DFT results

crystal & space group & functional & remark & net moment [μB/formula unit] \\
\hline
Tl$_3$MnBr$_5$ & P6$_3$/mcm, No. 193 & r2SCAN+U+rVV10 & - & 0.00 \\
1T-TaSe$_2$ & - & r2SCAN+rVV10 & - & 0.00 \\
KIF & I4/mmm & r2SCAN+rVV10 & - & 0.00 \\
RhCo & R-3m & LAK & another spin order may be lower & 3.06 \\